DFT results

LAK predicts that CaPdAgSn2 (I-4m2, No. 119) has a volume of the unit cell (Z = 2) of 250.5 Å³ and a volume per atom of 25.05 Å³.